Calculated properties

compound & space group & functional & 450 nm reflectance [%] & 550 nm reflectance [%] & 633 nm reflectance [%] & 650 nm reflectance [%] \\
\hline
TaP & P-6m2 & r2SCAN & 45 & 48 & 50 & 51 \\
AgZr$_4$S$_8$ & F-43m & r2SCAN & 35 & 32 & 27 & 27 \\
SrZn2GaSn & I4mm & r2SCAN & 56 & 54 & 51 & 50 \\
Y2Ni4Zn5 & Fmmm & r2SCAN & 54 & 50 & 55 & 56 \\
La5Ni6Al11 & Cmmm & r2SCAN & 56 & 57 & 58 & 59 \\